Computed values

PET-OMat-S (machine-learned potential) run on Co1 Ga1 Hf1 Ni1 [Imm2, orthorhombic] finished: unit cell volume = 110.9 Å³, number of formula units Z = 2
PET-MAD-S 1.6 (machine-learned potential) run on Mg10 Pb1 Tl1 [C2, monoclinic] finished: conventional cell volume = 556.5 Å³, number of atoms in the cell = 24
r²SCAN run on Au1 Co1 S2 [P63/mmc, hexagonal] finished: conventional cell volume (8 atoms) = 134.8 Å³, volume per atom = 16.85 Å³
r²SCAN run on Sc6Rh30Ge19 [P-6] finished: volume of the unit cell (55 atoms) = 840.9 Å³
r²SCAN+rVV10 run on Cs3 Nd2 S6 Sm1 [C2/m, monoclinic] finished: volume of the conventional unit cell (24 atoms) = 733.4 Å³
SCAN run on face-centered cubic Pt finished: unit cell volume = 59.14 Å³, number of atoms in the cell = 4
r²SCAN run on Hf1 O6 Pb1 Sn2 [P4mm, tetragonal] finished: unit cell volume (Z = 1) = 139.2 Å³
rVV10 run on monoclinic CrS finished: unit-cell volume = 125.6 Å³, number of atoms in the cell = 8
AM05 run on TiMoCo2 [Cmmm] finished: cell volume V = 99.55 Å³, number of formula units Z = 2
r²SCAN run on Ga1 In1 Na2 Sn4 [I-42d, tetragonal] finished: cell volume V = 916.2 Å³, number of atoms in the cell = 32
GFN1-xTB (tight binding) run on ordered Ge0.25Sn0.625Si0.125 [Cmm2, orthorhombic] (remark: doubtful: it relaxed to a cell whose proportions differ from the given one's by over 8%) finished: unit cell volume (16 atoms) = 485.4 Å³
revPBE0 run on Cd1 Hg1 Te4 Zn2 [Pm, monoclinic] finished: conventional cell volume = 261.0 Å³, number of formula units Z = 1
r²SCAN+rVV10 run on Cl2 H8 N2 O2 Pt1 [P21/m, monoclinic] finished: volume of the unit cell (Z = 2) = 309.6 Å³
r²SCAN run on B1 Co2 Mn1 [Pnma, orthorhombic] finished: unit cell volume (16 atoms) = 156.0 Å³
GGA-PBEsol run on Hf1 O6 Sr1 Te1 [P312, trigonal] finished: volume of the conventional unit cell = 132.0 Å³, number of atoms in the cell = 9
r²SCAN run on ordered Hf0.5Ti0.5O2 [C2/c, monoclinic] finished: unit-cell volume = 611.0 Å³, number of atoms in the cell = 48
GGA-PBEsol run on Co1 Si1 [P63/mmc, hexagonal] finished: volume of the conventional unit cell (4 atoms) = 57.61 Å³
r²SCAN run on MgPtGa [P63/mmc] finished: conventional cell volume (6 atoms) = 96.94 Å³
PET-OMAD-S (machine-learned potential) run on C5 Mo2 Ta2 W1 [R3m, rhombohedral] finished: cell volume V (hexagonal axes, Z = 3) = 314.9 Å³, volume per atom = 10.50 Å³
GGA-PBEsol run on Co1 Ge2 Ir1 Ti2 [Pmc21, orthorhombic] finished: volume of the conventional unit cell = 170.3 Å³, number of atoms in the cell = 12
r²SCAN run on Ag2 Rb1 S4 V1 [I-42m, tetragonal] finished: unit-cell volume (16 atoms) = 385.3 Å³
GGA-PBEsol run on TlGaSeTe [Fmmm] finished: unit cell volume (Z = 8) = 903.2 Å³, volume per atom = 28.23 Å³
r²SCAN run on rutile HfO2 [P42/mnm] finished: volume of the unit cell (Z = 2) = 75.36 Å³
r²SCAN+rVV10 run on La6 O16 [C2/m, monoclinic] finished: unit cell volume = 627.4 Å³, number of atoms in the cell = 44, volume per atom = 14.26 Å³